DFT-r2SCAN predicts that Cs2SiS3 [C2/m] has a static dielectric constant for point-charge screening of 7.1. DFT-r2SCAN predicts that Na2ReF6 [P4_2/mnm] has an energy above the convex hull of 0.0 meV per atom, a cohesive energy per atom of 4.37 eV per atom, a mass per unit volume of 4.54 g/cm^3 and a DFT+SOC formation energy of -2.703 eV per atom. DFT-PBEsol predicts that Ir3RhP4S4 [R3] has a volume per atom of 14.9 Å³ per atom. DFT-r2SCAN predicts that Hf2NbB6 [P6/mmm] has a bare plasma frequency ω_pl of 6.79 eV, an rms Fermi velocity ⟨v_F²⟩^(1/2) of 9.31 ×10⁵ m/s, a ρλ of 10.2 ×10⁻¹⁶ Ω m², an ω_p,min of 6.68 eV, a maximum plasma frequency of 6.84 eV and a product of resistivity and electron mean free path along the most favourable axis of 10.1 ×10⁻¹⁶ Ω m².